Computed values

monoclinic ZnAs2 (space group P2_1/c), p-type carriers
functional: r2SCAN with spin–orbit coupling
remark: The undoped crystal's own electrons and holes change the coefficient by 10 μV/K or more up to 10¹⁸ per cm³ at 600 K and up to 10¹⁹ at 900 K, and the second set's often at heavier doping and lower temperature too. Those values hang on the gap, and on giving electrons and holes the same relaxation time. r2SCAN usually makes a gap too narrow. HSE06 gives these bands a gap of 0.91 eV
Seebeck coefficient at 900 K (doping 1e+18 per cm³): 55 μV/K
Seebeck coefficient at 900 K (doping 1e+19 per cm³): 358 μV/K
Seebeck coefficient at 900 K (doping 1e+20 per cm³): 218 μV/K
Seebeck coefficient at 900 K (doping 1e+21 per cm³): 74 μV/K

orthorhombic SrZnAs2 (space group Pnma)
functional: DFT-r2SCAN
field gradient Vzz (Sr): 1.09 ×10²¹ V/m²
field gradient's asymmetry (Sr): 0.76
quadrupole coupling size (Sr): 8.06 MHz
highest NQR line (Sr): 1.28 MHz
field gradient Vzz (Zn): 1.14 ×10²¹ V/m²
field gradient's asymmetry (Zn): 0.50

tetragonal Y3Au2Ga (space group P4/mmm), under uniaxial strain of +1.5% in the [100] direction
functional: DFT-r2SCAN
lowest optical phonon at the zone centre (negative if imaginary): 44.13 cm⁻¹

monoclinic SrCO3 (space group C2/m)
functional: DFT-r2SCAN
energy above hull: 46 meV/atom
cohesive energy: 6.00 eV/atom
density: 3.64 g/cm³
experiment: SrCO3 (strontianite, Pnma): density 3.7 g/cm³